Simulation summary

When Li2Ni3RhO8 [C2/m] is calculated with r²SCAN+U, the heat of formation is -1.26 eV per atom. We ran MACE-MPA-0+D3(BJ) (machine-learned potential) on alpha-Cl3Tc and found that its heat of formation is -0.89 eV per atom. When AsGe2Rh5 [No. 55] is calculated with r2SCAN meta-GGA, the heat of formation is -0.46 eV per atom. We ran r2SCAN meta-GGA on YPd14Sb [P4/mmm] and found that its heat of formation is -0.32 eV per atom. When B2CPt2Sr [No. 139] is calculated with r2SCAN meta-GGA, the heat of formation is -0.56 eV per atom. We ran PET-OMat-S (machine-learned potential) on C2Si3 [No. 12] and found that its heat of formation is 0.29 eV per atom. We ran r2SCAN meta-GGA on Co4Ni15Pd [No. 123] and found that its heat of formation is 0.02 eV per atom. We ran PBE+U on F6MnO4Zr3 [No. 225] and found that its heat of formation is -3.71 eV per atom. When Fe4Pd2Pt3 [No. 12] is calculated with MACE-MPA-0 (machine-learned potential), the heat of formation is -0.16 eV per atom. We ran DFT (PBEsol) on CsNaAg2Se2 [P-3m1] and found that its heat of formation is -0.63 eV per atom. When ordered CuSn0.5Si0.5H6 [No. 2] is calculated with DFT (PBEsol), the heat of formation is 0.27 eV per atom. When O8Pb2Ti3 [No. 12] is calculated with r²SCAN+rVV10, the heat of formation is -2.74 eV per atom. When AuPt7 [No. 225] is calculated with DFT (PBEsol), the heat of formation is 0.03 eV per atom. As measured, Cl2Sr (Fm-3m) has a formation enthalpy of -828.9 kJ/mol, or -2.864 eV/atom (cubic, 298 K). We ran PBE+D3 on fluorite-type Cl2Sr [No. 225] and found that its heat of formation is -2.68 eV per atom. We ran SCAN on AsBiP2Sb2Sc6 [No. 12] (remark: doubtful: it includes the strain energy of another functional's geometry) and found that its heat of formation is -1.27 eV per atom. We ran r2SCAN meta-GGA on LaAuAs2 [P4/nmm] and found that its heat of formation is -0.91 eV per atom. When KAuUTe3 [Cmcm] is calculated with r²SCAN+rVV10, the heat of formation is -0.93 eV per atom. When NiSe4V2 [No. 12] is calculated with HSE06 hybrid DFT (remark: doubtful: it includes the strain energy of another functional's geometry), the heat of formation is -0.69 eV per atom. We ran r²SCAN+rVV10 on ordered Mg0.5Cd0.5Te [No. 156] and found that its heat of formation is -0.77 eV per atom. When Bi2Ca2Te5 [No. 164] is calculated with r²SCAN+rVV10, the heat of formation is -0.99 eV per atom. We ran r²SCAN+rVV10 on C3CoP3Sr3 [No. 176] and found that its heat of formation is -0.31 eV per atom. We ran r2SCAN meta-GGA on Ca2GeN2 [No. 135] and found that its heat of formation is -0.97 eV per atom. When OsPd2Tl2Zr2 [No. 139] is calculated with r2SCAN meta-GGA, the heat of formation is -0.42 eV per atom. When InGeSb [Cm] is calculated with optB88-vdW (remark: doubtful: it includes the strain energy of another functional's geometry), the heat of formation is 0.19 eV per atom.